When SnCo2U2 [P4/mbm, No. 127] is calculated with DFT (r2SCAN), the interband ε2 (0.5 eV) is 87, the interband ε2 (0.75 eV) is 57, the interband ε2 (1 eV) is 41, the interband ε2 (1.25 eV) is 32, the interband ε2 (1.5 eV) is 32 and the interband ε2 (2 eV) is 27.